Calculated properties

Task: estimate the r²SCAN result for La2Ti2O7 in Cmc2_1 (remark: signs depend on the cell's orientation).
Answer: ionic contribution to the Pockels coefficient r33 -15.3 pm/V, ionic contribution to the Pockels coefficient r51 -15.1 pm/V, ionic contribution to the Pockels coefficient r13 -11.0 pm/V, ionic contribution to the Pockels coefficient r23 -3.84 pm/V and ionic contribution to the Pockels coefficient r42 2.22 pm/V

Q: What does r²SCAN give for Mg5ZrPd6 in Immm?
A: The minimum Zr–Pd interatomic distance is 2.74 Å and the minimum Mg–Pd interatomic distance is 2.75 Å.